Simulation summary

[r2SCAN] tetragonal Ga5Rh4Co in P4/mmm, No. 123: cell volume per atom = 13.2 Å³ per atom